Calculated properties

| formula | symmetry | theory | unit cell volume (32 atoms) [Å³] |
|---|---|---|---|
| cadmium carbodiimide | I-42d | r2SCAN+rVV10 | 513.9 |